Computed values

- MnFe2B4 [Immm]: GGA-PBEsol bulk modulus 282 GPa